Calculated properties

| crystal | symmetry | method | remark | result |
|---|---|---|---|---|
| Sr2HfSe4 | Pbam | PBEsol | without LO-TO splitting | top optical phonon 210 cm⁻¹ |
| ordered Hg0.75Cd0.25S | Amm2, #38 | PBEsol | - | shear modulus (Hill average) 15.95 GPa; Young's modulus (Hill average) 43.98 GPa; Poisson's ratio (Hill average) 0.379; longitudinal speed of sound in a polycrystal 3.443 km/s; transverse speed of sound in a polycrystal 1.520 km/s; elastic Debye temperature 173.9 K |